Computed values

Formula; Symmetry; Functional; Result
Ni2CrSe3; P2_1/m, no. 11; r2SCAN+rVV10; volume of the conventional unit cell (Z = 2) 222.4 Å³
B3N2As; Imm2, no. 44; rev-vdW-DF2; "volume of the conventional unit cell (Z = 2) 99.72 Å³; volume per atom 8.310 Å³"